- Ni4PdAu (F-43m): DFT (r2SCAN) net magnetization 0.42 μ_B/atom